Calculated properties

According to DFT (r2SCAN), GdScV2O8 [I-4m2, #119] has a cell volume V (Z = 2) of 305.8 Å³.
At the DFT (r2SCAN) level, BaAuLiGe2 [I-4m2, #119] shows a cell volume V (Z = 2) of 223.2 Å³.
At the DFT (r2SCAN) level, Np2SnGe2 [P4/mbm, #127] shows a cell volume V (10 atoms) of 237.2 Å³ and a volume per atom of 23.72 Å³.
At the DFT (r2SCAN) level, Cr2Rh2C [R-3m, #166] shows a cell volume V (hexagonal axes, 15 atoms) of 169.9 Å³.
At the SevenNet-0 (machine-learned potential) level, Fe6GaIn [P4/mmm, #123] shows a cell volume V of 104.9 Å³ and a number of formula units Z of 1.
At the DFT (r2SCAN) level, CuAl [P2_13, #198] shows a cell volume V of 106.6 Å³ and a number of formula units Z of 4.
At the optB88-vdW level, B11 ZrAg shows a cell volume V of 80.44 Å³ and a number of atoms in the cell of 4.
According to r²SCAN+U, Tl2Cr3O12 [C2/c, #15] has a cell volume V (Z = 4) of 850.0 Å³ and a volume per atom of 12.50 Å³.
At the DFT (PBE) level, C15 ZrCo2 [Fd-3m, #227] shows a cell volume V (24 atoms) of 328.8 Å³.
At the DFT (PBEsol) level, Hf3Ti5Ru2 [P1, #1] shows a cell volume V of 170.2 Å³, a number of formula units Z of 1 and a volume per atom of 17.02 Å³.
At the DFT (r2SCAN) level, CsLiZnF6 [P312, #149] shows a cell volume V of 148.0 Å³, a number of formula units Z of 1 and a volume per atom of 16.45 Å³.
According to r²SCANh, mercury titanate [R-3, #148] has a cell volume V (hexagonal axes, 30 atoms) of 367.2 Å³.
At the optB88-vdW level, Zr2NbRh2 [Immm, #71] shows a cell volume V of 189.8 Å³ and a number of atoms in the cell of 10.
At the PET-OMAD-S (machine-learned potential) level, NaAgCl2 [Amm2] shows a cell volume V of 176.3 Å³, a number of atoms in the cell of 8 and a volume per atom of 22.03 Å³.
According to r²SCAN+rVV10, PbVO3Cl [Pnma, #62] has a cell volume V of 373.3 Å³ and a number of formula units Z of 4.
According to DFT (r2SCAN), Sc3InBN5 [Imm2, #44] has a cell volume V of 228.3 Å³ and a number of formula units Z of 2.
According to r²SCAN+rVV10, Mg3Ga2O6 [R3m, #160] has a cell volume V (hexagonal axes, 33 atoms) of 362.0 Å³ and a volume per atom of 10.97 Å³.
According to DFT (r2SCAN), Al3BN2P2 [P3m1] has a cell volume V of 104.7 Å³, a number of atoms in the cell of 8 and a volume per atom of 13.09 Å³.
According to DFT (PBEsol), MnNi2 [Cmcm, #63] (remark: not the ground state) has a cell volume V of 125.3 Å³ and a number of atoms in the cell of 12.
At the DFT (r2SCAN) level, Y4RhGa12 [Im-3m, #229] shows a cell volume V (34 atoms) of 627.3 Å³.
At the r²SCAN+D3(BJ) level, PdTa2S4Se2 [C2/m, #12] shows a cell volume V of 363.8 Å³ and a number of formula units Z of 2.
According to hybrid DFT (HSE06), NaTlS [P3m1, #156] has a cell volume V (Z = 1) of 85.19 Å³ and a volume per atom of 28.40 Å³.
At the r²SCAN+D3(BJ) level, Ta2VCu [P4_2/mmc, #131] shows a cell volume V of 122.3 Å³ and a number of atoms in the cell of 8.
At the rVV10 level, C3H3BrO2 [Cmc2_1, #36] shows a cell volume V (Z = 4) of 418.8 Å³ and a volume per atom of 11.63 Å³.